## LaNi3Cu2 [Cmmm, orthorhombic]
r2SCAN results
DOS at EF: 0.50 per eV per atom

## Ga3GeCN3 [Pm, monoclinic], at 1.5 GPa
BEEF-vdW results
volume: 11.9 Å^3/atom

## C7H10B2O5 [P-1, triclinic]
r2SCAN+rVV10 results
bulk-to-shear modulus ratio: 2.24
longitudinal sound velocity: 4.18 km s⁻¹
S-wave velocity VS: 2.21 km s⁻¹
average sound velocity: 2.47 km s⁻¹
Debye temperature: 354 K
κ_min: 1.1 W/m-K

## Na3Li4Sn2 [P-3m1, trigonal]
r2SCAN results
n(Sn 5s) per atom summed over filled states: 1.6
Sn 5s-band center vs. EF (occupied states): -6.66 eV
n(Sn 5p) per atom summed over filled states: 4.0
Sn 5p-band center vs. EF (occupied states): -1.15 eV

## (NO)(BrF4) [I4cm, tetragonal]
derived from diffusion Monte Carlo on cohesion (with LDA's fixed nodes) and from the RPA on formation and cohesion (on r2SCAN's orbitals) results
amount by which the random phase approximation underestimates the cohesive energy: 0.04 eV/atom

## Zr3Ni [Cmcm, orthorhombic], Zn at the Ni position (Zn_Ni), 1 in every 6 substituted
LDA results
remark: doubtful: it includes the strain energy of another functional's geometry
substitution energy E_sub: 0.86 eV

## Rb2ZrCl8 [C2/m, monoclinic]
r2SCAN with spin–orbit coupling results
valence-band spin-splitting energy: 0.00 meV
spin-splitting parameter α of the valence band: 0.00 eV Å
conduction-band spin splitting: 0.00 meV
spin-splitting parameter α of the conduction band: 0.00 eV Å

## AuAg4 [I4/m, tetragonal]
r2SCAN+SOC results
D(E) averaged from about 0.2 eV below to about 0.2 eV above EF: 0.253 states/eV per atom

## zincblende CdSe, +3% uniaxial strain parallel to [110]
N12 results
lowest optical-branch frequency at the BZ center (negative for an imaginary mode): 156.3 cm-1

## ZnO [P3m1], -1.2% uniaxial strain along [11-20]
r2SCAN results
mh* (harmonic average over directions): 0.593 mₑ
median of the energy distribution of optical transitions: 7.990 eV
E_strained − E_unstrained: 0.594 meV per atom
uniaxial stress (tension positive): -1.349 GPa
expt.: unstrained ZnO (wurtzite, P63mc): hole mass 0.59 m_e (single value)

## Ca2BiGaO6 [P21/c], at 300 K
r2SCAN results
lattice thermal conductivity κL of an individual 100 nm crystallite along the a axis: 2.8 W/m-K
lattice contribution to the thermal conductivity along b within one grain of size 100 nm: 2.9 W/m-K
intragrain lattice thermal conductivity along c for a grain size of 100 nm: 2.9 W/m-K

## natalyite (NaVSi2O6)
r2SCAN with spin–orbit coupling results
orbital moment μL of V for b-axis magnetisation: -0.040 μB

## WIrNi2 [I4/mmm, tetragonal]
PBEsol results
calculated energy band gap: 0.00 eV

## CuSeO4 [C2/c, monoclinic], at 600 kelvin
r2SCAN results
median mean free path of heat-carrying phonons: 13 nm
median velocity of the phonons responsible for heat conduction: 2.6 km s⁻¹
median phonon lifetime (heat-carrying modes): 4.5 ps

## BaIrAuBi2 [P2_1/m, monoclinic]
HSE06 results
calculated energy band gap: 0.00 eV

## CdLuNO [Pmma, orthorhombic], in the MgLuNO lattice
PBEsol results
remark: without LO-TO splitting
highest phonon wavenumber at q = 0 (without LO–TO splitting): 614 cm-1